We ran r²SCAN on the 193Ir Mössbauer spectrum of Fe4NiIr [P21/m] and found that its Ir isomer shift relative to Ir metal is 0.46 mm/s.

When iridium-193 Mössbauer spectra of strontium nickel iridium antimonide (Sr2Ni3IrSb4) [P-4m2, No. 115] is calculated with r²SCAN, the Ir isomer shift relative to Ir metal is -0.65 mm/s.

We ran r²SCAN on iridium-193 Mössbauer spectra of V-Rh-Ir compound VRhIr2 [Cmcm, No. 63] and found that its Ir isomer shift relative to Ir metal is 0.91 mm/s.

When iridium-193 Mössbauer spectra of Ta-Mo-Ir compound Ta3Mo2Ir [Cmmm, No. 65] is calculated with r²SCAN, the Ir isomer shift relative to Ir metal is 1.27 mm/s.

When iridium-193 Mössbauer spectra of barium scandium iridium oxide (Ba3ScIr2O9) [P-3m1, No. 164] is calculated with r²SCAN, the Ir isomer shift relative to Ir metal is -0.83 mm/s.

When iridium-193 Mössbauer spectra of scandium iridium palladium silicide (Sc2IrPd3Si4) [P-4m2, No. 115] is calculated with r²SCAN, the Ir isomer shift relative to Ir metal is 0.04 mm/s.

We ran r²SCAN on iridium-193 Mössbauer spectra of Ni-Ir compound Ni5Ir [Amm2, No. 38] and found that its Ir isomer shift relative to Ir metal is 1.07 mm/s.

When iridium-193 Mössbauer spectra of lanthanum rhodium iridium telluride (La4RhIrTe2) [P2/m, No. 10] is calculated with r2SCAN+rVV10, the Ir isomer shift relative to Ir metal is 3.69 mm/s.

We ran r²SCAN on iridium-193 Mössbauer spectra of Zr-Ni-Ir compound Zr4NiIr [I422, No. 97] and found that its Ir isomer shift relative to Ir metal is 2.65 mm/s.

When iridium-193 Mössbauer spectra of Ba-Ir-Pd-Ga compound BaIrPd2Ga4 [R-3m, No. 166] is calculated with r²SCAN, the Ir isomer shift relative to Ir metal is -0.69 mm/s.